Calculated properties

| Compound | Symmetry | Theory | Result |
|---|---|---|---|
| Cu2NiSiO5 | C2/m | r2SCAN+U | unit cell volume (Z = 4) 404.6 Å³ |
| KBaBi | P-62m | AM05 | unit cell volume 378.3 Å³; number of formula units Z 3 |
| AgCu2SbO4 | P2/c | r2SCAN+rVV10 | unit cell volume 199.8 Å³; number of atoms in the cell 16; volume per atom 12.49 Å³ |
| Al4YN5 | Pca21, #29 | r2SCAN | unit cell volume 916.0 Å³; number of formula units Z 8 |
| Zr5MgP6 | C2/m, #12 | r2SCAN | unit cell volume (24 atoms) 446.2 Å³ |
| InAl5NP3As2 | Pm, #6 | GFN1-xTB (tight binding) | unit cell volume 247.2 Å³; number of atoms in the cell 12; volume per atom 20.60 Å³ |
| SnBeAs2 | P-4m2, #115 | r2SCAN | unit cell volume (Z = 1) 89.64 Å³ |
| bct Si | I4/mmm, #139 | SCC-DFTB (tight binding) | unit cell volume (8 atoms) 172.7 Å³ |
| Ga2SrO4 | P21, #4 | r2SCAN | unit cell volume (Z = 4) 404.9 Å³; volume per atom 14.46 Å³ |
| TlKBr2 | P-3m1, #164 | PBE | unit cell volume (4 atoms) 152.7 Å³; volume per atom 38.18 Å³ |
| CuAl2-type In2Ag | - | r2SCAN+SOC | unit cell volume 268.8 Å³; number of formula units Z 4 |
| Mo3CrC2N2 | P3m1, #156 | r2SCAN | unit cell volume 77.35 Å³; number of atoms in the cell 8 |
| NiV | P2/m, #10 | HSE06 | unit cell volume 68.97 Å³; number of atoms in the cell 6 |
| AuCs4Br3 | Cmmm, #65 | r2SCAN+rVV10 | unit cell volume (16 atoms) 747.8 Å³; volume per atom 46.74 Å³ |
| Sn3Hf5 | P63/mcm, #193 | MACE-MPA-0 (a learned potential that was trained on PBE), at its own relaxed structure and not DFT's | unit cell volume (Z = 2) 354.6 Å³ |
| AuScGe | P63mc, #186 | LDA | unit cell volume 106.1 Å³; number of atoms in the cell 6 |